Calculated properties

Ca2Pd2In3 (C2/m); PET-OMat-S (machine-learned potential); cell volume V (14 atoms): 330.0 Å³
rhombohedral SrCaNI (R3m); r2SCAN; cell volume (hexagonal axes, Z = 3): 299.3 Å³
hexagonal CaPt3B (P-6m2); MACE-MPA-0 (machine-learned potential); cell volume (Z = 1): 79.17 Å³; volume per atom: 15.83 Å³
tetragonal YIr2Ge2 (P4/nmm); r2SCAN; volume of the unit cell: 177.2 Å³; number of formula units Z: 2